Computed values

formula  symmetry  system  method  remark  result
Rb-K-Cu-Bi compound RbK2Cu3Bi2  R-3m, No. 166  -  r2SCAN  -  formation energy -0.18 eV/atom
amorphous Zn79Sn21 oxide  -  -  r2SCAN+rVV10  a learned potential made the glass  mean Born charge (O) -2.05 e; mean Born charge (Sn) 3.87 e; mean Born charge (Zn) 2.12 e
Nb4Ti4C5N3  R-3m, No. 166  spin-orbit: if heavy  r2SCAN with the coupling to phonons  -  Sommerfeld coefficient γ in r2SCAN, with any correction for spin-orbit coupling 22.53 mJ/(mol K²)
lutetium iron silicide LuFeSi  I4/mmm, No. 139  -  PBEsol  -  Poisson's ratio (Hill average) 0.246; longitudinal speed of sound in a polycrystal 4.793 km/s; transverse speed of sound in a polycrystal 2.783 km/s; elastic Debye temperature 363.0 K
Pd-Au-In compound Pd4AuIn  C2/m, No. 12  -  r2SCAN  -  elastic constant (C11) 232 GPa; elastic constant (C12) 153 GPa; elastic constant (C13) 120 GPa; elastic constant (C22) 199 GPa; elastic constant (C23) 146 GPa; elastic constant (C33) 208 GPa
NiIr2Zn4  I4/mmm  -  r2SCAN  -  electrons per atom (filled shells, Ni 3d) 9.1; band centre from the Fermi level (filled shells, Ni 3d) -1.44 eV; electrons per atom (filled shells, Ir 5d) 8.6; band centre from the Fermi level (filled shells, Ir 5d) -2.63 eV; electrons per atom (filled shells, Zn 3d) 10; band centre from the Fermi level (filled shells, Zn 3d) -7.16 eV
Sn3Pd2RhYLa2  Amm2, No. 38  -  r2SCAN  -  colour CIELAB (L*) 75; colour CIELAB (a*) 1; colour CIELAB (b*) 0.00; colour CIELAB (C*) 1
yttrium chromium sulfide YCrS3  R3c, No. 161  -  r2SCAN  -  density 3.84 g/cm³; energy above competing phases 106 meV/atom; cohesive energy 4.91 eV/atom
anti-rutile dititanium nitride  -  +0.75% axial strain in the [110] direction  SCAN  -  calculated band gap 0.00 eV
hafnium zirconium nitride HfZr2N  Immm, No. 71  (010) surface, d_slab = 10.9 Å  r2SCAN  -  mean distance to the nearest neighbour 2.214 Å; distance between the film's outermost nuclei 9.064 Å; shortest distance between two atoms 2.081 Å
La-Cu-In compound LaCu5In7  Imm2, No. 44  -  r2SCAN  -  interband ε2 (0.5 eV) 78; interband ε2 (0.75 eV) 41; interband ε2 (1 eV) 37; interband ε2 (1.25 eV) 46; interband ε2 (1.5 eV) 49; interband ε2 (2 eV) 28
zinc nickel sulfide Zn3NiS5  P-6m2, No. 187  -  r2SCAN+rVV10  -  largest atomic moment 0.33 μB; magnetisation 0.00 T; size of the spin polarisation at Fermi level 0.00 %; lead of parallel spins over the best other order -4 meV per magnetic atom